First-principles data

With PBE0+SOC, we obtain for Cd2GaBiO6 in R3 a unit cell volume (hexagonal axes) of 363.0 Å³, a number of formula units Z of 3 and a volume per atom of 12.10 Å³.